Computed values

PET-OMat-S+D3(BJ) (machine-learned potential) predicts that In₂Sb₂TeS₃Se₂ [Pm] has a unit cell volume (10 atoms) of 268.8 Å³. GGA-PBEsol gives HgPbSe2 [P-4m2] a unit cell volume of 268.4 Å³ and a number of atoms in the cell of 8. HSE06+D3 gives Bi₂TeS₂ [R-3m] a unit cell volume (hexagonal axes) of 448.4 Å³, a number of atoms in the cell of 15 and a volume per atom of 29.89 Å³. GGA-PBEsol predicts that Pb₂BiNbO₆ [P4/mmm] has a unit cell volume of 149.6 Å³ and a number of formula units Z of 1. r²SCAN predicts that NaCa₃Dy₂Ru₆Si₆ [P4mm] has a unit cell volume (Z = 1) of 361.4 Å³. GGA-PBEsol gives HfZrCo₂Zn [C2] a unit cell volume of 151.1 Å³ and a number of formula units Z of 2. GGA-PBE predicts that Sn₇Ge₃Si₂ [P3m1] has a unit cell volume of 365.3 Å³ and a number of atoms in the cell of 12. r²SCAN gives K₃NaRe₂O₉ [P6₃/mmc] a unit cell volume of 445.8 Å³, a number of atoms in the cell of 30 and a volume per atom of 14.86 Å³. GGA-PBEsol gives Cd₂Hg₂S₃Se [P3m1] a unit cell volume of 208.3 Å³, a number of atoms in the cell of 8 and a volume per atom of 26.03 Å³. GGA-PBE predicts that TiCrFe₄Si₂ [I4₁/amd] has a unit cell volume (32 atoms) of 359.4 Å³. r²SCAN predicts that Ba₂Sr₅Ca₂ [C2/m] has a unit cell volume of 1018 Å³ and a number of atoms in the cell of 18. HSEsol predicts that Pb₄CGe₃ [P-4m2] has a unit cell volume (8 atoms) of 217.4 Å³.